Calculated properties

Ag2CrTi2S6 (C2/m) | r2SCAN meta-GGA | energy above the convex hull: 39 meV per atom | crystal binding energy relative to isolated atoms: 4.35 eV per atom | calculated density: 4.36 g/cm³